Calculated properties

CsRbPdBr4 (#47) was studied in r2SCAN+rVV10, where its mean Bader charge on cesium atoms equals 0.84 e, its mean Bader charge on rubidium atoms equals 0.85 e, its mean Bader charge on palladium atoms equals 0.44 e and its mean Bader charge on bromine atoms equals -0.53 e.